DFT results

Formula & Space group & Method & Result \\
\hline
KBiO2 & P3121 & r²SCAN & volume of the conventional unit cell (12 atoms) 212.6 Å³ \\
karrooite (MgTi2O5) & Cmcm & B3LYP & cell volume (Z = 4) 368.3 Å³ \\
monoclinic InPd$_3$Si$_4$ & #12 & r²SCAN & unit cell volume (160 atoms) 2792 Å³; volume per atom 17.45 Å³ \\
rhombohedral AgNiCo$_3$Nb & #160 & GGA-PBEsol & unit cell volume (hexagonal axes, Z = 3) 219.9 Å³ \\
tetragonal CaTl$_2$F$_4$ & #139 & r²SCAN & cell volume V 269.6 Å³; number of atoms in the cell 14; volume per atom 19.26 Å³ \\
orthorhombic Sn$_2$AuNi$_5$ & #38 & GGA-PBEsol & cell volume (16 atoms) 214.6 Å³; volume per atom 13.41 Å³ \\
hexagonal TlSb$_2$ & #191 & r²SCAN & cell volume (Z = 1) 87.13 Å³ \\
K2TaNbO6 & P4/mmm & GGA-PBEsol & unit cell volume 126.7 Å³; number of atoms in the cell 10 \\
monoclinic Ru$_2$MnSe$_5$ & #12 & r2SCAN+rVV10 & conventional cell volume (32 atoms) 639.4 Å³; volume per atom 19.98 Å³ \\
rhombohedral Ba$_2$Tl$_2$O$_3$ & #166 & r²SCAN & volume of the conventional unit cell (hexagonal axes, Z = 3) 474.4 Å³ \\
tetragonal Al$_5$Mo$_3$ & #123 & GGA-PBEsol & unit-cell volume (Z = 1) 119.6 Å³ \\
KPb2O6I & Fm-3m & GGA-PBEsol & volume of the conventional unit cell (Z = 4) 603.3 Å³ \\